Simulation summary

compound  symmetry  functional  result
rhombohedral LaYBiTe  R3m  PBEsol  volume of the unit cell (hexagonal axes) 378.4 Å³; number of formula units Z 3; volume per atom 31.53 Å³
hcp Zn  P63/mmc  PBEsol  volume of the unit cell (2 atoms) 28.24 Å³; volume per atom 14.12 Å³
monoclinic Li2In2GeS6  Cc  HSE06+D3  volume of the unit cell (Z = 4) 941.2 Å³
La2GeI2  R-3m  LDA  volume of the unit cell (hexagonal axes, Z = 3) 532.3 Å³
monoclinic BiCl  C2/m  r2SCAN+rVV10  volume of the unit cell (Z = 16) 991.0 Å³
MgY3O  Pm-3m  PBEsol  volume of the unit cell 109.2 Å³; number of atoms in the cell 5
cubic Sc2AgHg  Fm-3m  r2SCAN+rVV10  volume of the unit cell (16 atoms) 325.8 Å³
tetragonal GdCo2Si2  I4/mmm  PET-OMat-S (machine-learned potential)  volume of the unit cell 149.1 Å³; number of atoms in the cell 10
hexagonal Mn2S3O9  P6_3/m  PBE+U  volume of the unit cell 437.4 Å³; number of atoms in the cell 28; volume per atom 15.62 Å³
monoclinic K2PbSiTe4  C2/m  PET-MAD-S 1.6 (machine-learned potential)  volume of the unit cell 537.4 Å³; number of formula units Z 2
rock-salt GaTe  -  TM  volume of the unit cell (8 atoms) 193.0 Å³
delafossite CuGaO2  R-3m  HSE06  volume of the unit cell (hexagonal axes, 12 atoms) 132.5 Å³
orthorhombic Ti12HfIn3  Imm2  r2SCAN  volume of the unit cell (32 atoms) 582.6 Å³
triclinic La4Si3  P-1  r2SCAN  volume of the unit cell 380.4 Å³; number of atoms in the cell 14
orthorhombic Cu2ZnTiS4  Pmn2_1  r2SCAN  volume of the unit cell 302.2 Å³; number of formula units Z 2; volume per atom 18.89 Å³
MgCd4S5  I-4  HSEsol  volume of the unit cell 482.2 Å³; number of formula units Z 2
zinc-blende InSb  -  LDA  volume of the unit cell 269.7 Å³; number of atoms in the cell 8
theta-Al2O3  C2/m  PET-OMAD-S (machine-learned potential)  volume of the unit cell (Z = 4) 188.7 Å³
orthorhombic PdGe  -  PBEsol  volume of the unit cell 126.6 Å³; number of formula units Z 4
Mo2GaC MAX phase  P63/mmc  r2SCAN  volume of the unit cell 105.8 Å³; number of atoms in the cell 8; volume per atom 13.23 Å³
trigonal K3Sb2Cl9  P321  PBEsol  volume of the unit cell (14 atoms) 448.0 Å³
trigonal Co2AlGa2  P-3m1  MACE-MPA-0 (machine-learned potential)  volume of the unit cell 69.23 Å³; number of formula units Z 1; volume per atom 13.85 Å³
Sr2NiNbO6  I4/m  r2SCAN+U  volume of the unit cell 241.2 Å³; number of formula units Z 2
orthorhombic Sc3CuAu2Si3  Amm2  PBEsol  volume of the unit cell 293.0 Å³; number of atoms in the cell 18
LiBiS2  R-3m  r2SCAN+D4  volume of the unit cell (hexagonal axes, Z = 3) 254.4 Å³
orthorhombic TiVCo2Si2  Pmn2_1  PET-MAD-S 1.6 (machine-learned potential)  volume of the unit cell 146.7 Å³; number of formula units Z 2
rhombohedral TaGe2Sb  R3m  PBEsol  volume of the unit cell (hexagonal axes, Z = 3) 241.9 Å³
tetragonal BaZnPb6  P4/mmm  r2SCAN  volume of the unit cell 267.3 Å³; number of formula units Z 1
cubic LuTl3  Pm-3m  PET-OMAD-S (machine-learned potential)  volume of the unit cell (Z = 1) 101.2 Å³; volume per atom 25.30 Å³
tetragonal SrRu2As2  I4/mmm  PBEsol  volume of the unit cell (10 atoms) 193.3 Å³; volume per atom 19.33 Å³
Ruddlesden-Popper Sr2HfO4  I4/mmm  r2SCAN  volume of the unit cell 212.3 Å³; number of atoms in the cell 14
monoclinic NiPtGeSi  Pm  MACE-MPA-0 (machine-learned potential)  volume of the unit cell (8 atoms) 115.7 Å³